Simulation summary

r2SCAN gives Ta2Rh6B in Fm-3m an electrons per atom (filled shells, Ta 5d) of 3.6, a band centre from the Fermi level (filled shells, Ta 5d) of -3.59 eV, an electrons per atom (filled shells, Rh 4d) of 8.2, a band centre from the Fermi level (filled shells, Rh 4d) of -3.42 eV, an electrons per atom (filled shells, B 2p) of 2.4 and a band centre from the Fermi level (filled shells, B 2p) of -5.60 eV.
r2SCAN gives Mg6ZnAl in P-6m2, hexagonal a states at the Fermi level per eV per atom of its element (Zn 3d) of 0.006 and a states at the Fermi level per eV per atom of its element (Al 3p) of 0.49.
r²SCAN+rVV10 gives Ag2SbSeS2 in Cmc21, orthorhombic a reflectance (450 nm) of 31 %, a reflectance (550 nm) of 28 %, a reflectance (633 nm) of 26 % and a reflectance (650 nm) of 25 %.
r2SCAN gives a (010)-oriented Pd5Ga3 surface in Pbam, orthorhombic (terminated by half a layer of Pd, with Ga beneath) a work function of 4.6 eV.
r²SCAN with HSE06 band edges predicts that a Ba vacancy in mazorite (Ba3(PO4)2) (Wyckoff position 6c at (0, 0, 0.21), growth conditions giving the defect its lowest formation energy) has a formation energy with Fermi level at valence band top (charge -1) of 3.38 eV and a formation energy with Fermi level at valence band top (charge -2) of 5.00 eV.
HSE06 gives L12 PdPt3 a computed band gap of 0.0 eV.
PET-OMAD-S (machine-learned potential) gives Cd3Pt4Al in I4/mmm, tetragonal a lowest optical phonon at the zone centre (negative if imaginary) of 66.08 cm⁻¹.
r²SCAN with HSE06 band edges predicts that the Mo5Si3/Si(111) interface, with P segregated at the interface (remark: this method failed its lab check) has an electron barrier of 0.56 eV and a hole barrier of 0.56 eV.
HSE06 gives K2BaGe4B14N14 in P1 a computed band gap with spin-orbit coupling of 1.81 eV.
HSE06 gives MoPt in Pmma a computed band gap of 0.0 eV.
r2SCAN predicts that La4AgAu in P4/mcc has a net magnetic moment of 0.0 μB/atom.
r²SCAN+rVV10 shifted to the HSE06 gap gives C17H15ClN2O5 in P-1, triclinic a refractive index at 589 nm (at 22° from c) of 1.62, a refractive index at 589 nm (at 4° from a) of 1.87 and a refractive index at 589 nm (at 31° from b) of 2.29.